Computed values

Cs2LiAg3Cl6 [C2]; r²SCAN+rVV10; net moment m per formula unit: 0.00 Bohr magnetons
tetragonal MgIn2SnN4 [I-4, no. 82]; r²SCAN+rVV10; magnetic moment: 0.00 μB per formula unit
trigonal LiCrAsBr [P3m1, no. 156]; DFT (PBE) (remark: another spin order may be lower); magnetic moment: 3.0 μB per formula unit
V12PtGe3 [Pmmm]; DFT (r2SCAN); net moment: 0.00 μB/formula unit
LaCuIn [P-62m]; DFT (PBEsol); magnetic moment: 0.00 μB/formula unit
monoclinic RbCd3InO5 [P2/m, no. 10]; DFT (r2SCAN); net magnetic moment: 0.00 μB/formula unit
dolomite CaMg(CO3)2 [R-3]; r²SCAN+rVV10; total spin moment per formula unit: 0.00 μB
Ni5FeCo4 [P4/mmm]; DFT (LDA) (remark: another spin order may be lower); total magnetic moment: 12.51 μB/formula unit
LiPd2Al [I4/mmm]; DFT (r2SCAN); net moment m per formula unit: 0.00 Bohr magnetons
orthorhombic LaPdSn [Imm2, no. 44]; DFT (r2SCAN); magnetic moment: 0.00 μB per formula unit
hexagonal Ti3Ru3SiSb2 [P-62m, no. 189]; DFT (r2SCAN); magnetic moment: 0.00 μB/formula unit
tetragonal Sr3O2(SO4) [I41/amd, no. 141]; DFT (r2SCAN); magnetic moment: 0.00 μB per formula unit
rhombohedral GeSe; r²SCAN+D4; total spin moment per formula unit: 0.00 μB
Sr2Rh3Sb [R-3m]; DFT (r2SCAN); total spin moment: 0.00 μB/formula unit
trigonal KNiRhCl6 [P-31c, no. 163]; DFT (LDA) (remark: another spin order may be lower); net moment: 2.00 μB/formula unit
hexagonal HfNi6Zn [P-6m2, no. 187]; DFT (PBEsol); total magnetic moment: 0.35 μB/formula unit
orthorhombic AsTeI [Pnma, no. 62]; r²SCAN+D4; net magnetic moment: 0.00 μB per formula unit
triclinic BiXeF9 [P1, no. 1]; r²SCAN+D4; net magnetic moment: 0.00 μB per formula unit
GaAlN2 [Pna21]; r²SCAN+rVV10; total spin moment per formula unit: 0.00 μB
orthorhombic K2SnO2 [P212121, no. 19]; r²SCAN+rVV10; magnetic moment: 0.00 μB per formula unit
Sr2GdRuO6 [I4/m]; DFT (r2SCAN); magnetic moment: 0.00 μB/formula unit
FePd3Tl [Cmmm]; DFT (r2SCAN) (remark: the magnetic order is undecided); magnetic moment: 3.88 μB per formula unit
cubic HfFe4Pd [F-43m, no. 216]; hybrid DFT (HSE06); magnetic moment: 10.39 μB per formula unit
orthorhombic Cs3TaSe4 [Pnma, no. 62]; hybrid DFT (HSE06); magnetic moment per formula unit: 0.00 μB
orthorhombic MnBSbO [Pmc21, no. 26]; hybrid DFT (HSE06); net moment m per formula unit: 0.00 Bohr magnetons
CoBi2GeO6 [R3]; DFT (r2SCAN) (remark: another spin order may be lower); net magnetic moment: 3.0 μB/formula unit
alpha-PbO2-type SnO2 [Pbcn]; DFT (r2SCAN); total magnetic moment: 0.00 μB/formula unit
trigonal Co2Pd [P-3m1, no. 164]; DFT (PBE); total spin moment: 3.85 μB per formula unit
Li4CrVTe2O12 [P1]; DFT (r2SCAN); total magnetic moment: 3.0 μB/formula unit
orthorhombic CaInSb [Cmcm, no. 63]; r²SCAN+rVV10; net magnetic moment: 0.00 μB per formula unit
trigonal W3OsC3 [P3m1, no. 156]; r²SCAN+rVV10; magnetic moment: 0.00 μB per formula unit
cubic Ba2HoNbO6 [Fm-3m, no. 225]; HISS (remark: other calculations of this phase find no net moment); magnetic moment: 4.0 μB/formula unit